We ran r2SCAN meta-GGA on Zr₄AuZn₃ (Pmm2) and found that its shear modulus of elasticity is 45.1 GPa, its tensile modulus is 120 GPa, its Poisson's ratio is 0.33, its mass density is 8.20 g/cc, its bulk modulus (K) is 117 GPa and its elastic anisotropy (universal index) is 0.93.
When BaTaAsO6 (P312) is calculated with r2SCAN meta-GGA, the shear modulus of elasticity is 44.7 GPa, the tensile modulus is 118 GPa, the Poisson's ratio is 0.32, the mass density is 6.14 g/cc, the bulk modulus (K) is 97.1 GPa and the elastic anisotropy (universal index) is 1.6.
When MnPt₂Cu (P4/mmm) is calculated with r2SCAN meta-GGA, the shear modulus of elasticity is 71.0 GPa, the tensile modulus is 190 GPa, the Poisson's ratio is 0.34, the mass density is 15 g/cc, the bulk modulus (K) is 194 GPa and the elastic anisotropy (universal index) is 1.3.
We ran r²SCAN+rVV10 on Ba₂Cu₂HfSe₅ (C2/m) and found that its shear modulus of elasticity is 28.6 GPa, its tensile modulus is 72.8 GPa, its Poisson's ratio is 0.27, its mass density is 6.58 g/cc, its bulk modulus (K) is 53.1 GPa and its elastic anisotropy (universal index) is 0.58.